{"formula": "BaPd(IO₃)₄", "sg": "P1, no. 1", "xc": "r²SCAN+D4", "volume of the conventional unit cell (18 atoms) [Å³]": 294.3, "volume per atom [Å³]": 16.35}
{"formula": "CuTaAl6", "sg": "P4/mmm", "xc": "DFT (PBEsol)", "cell volume (8 atoms) [Å³]": 121.8}
{"formula": "Mn₂CoIr₉", "sg": "P4/mmm, no. 123", "xc": "r2SCAN meta-GGA", "cell volume (Z = 1) [Å³]": 165.5}
{"formula": "tetragonal PbTiO3", "sg": "P4mm", "xc": "DFT (PBE)", "remark": "doubtful: it relaxed to a cell whose proportions differ from the given one's by over 8%", "unit-cell volume [Å³]": 68.44, "number of atoms in the cell": 5}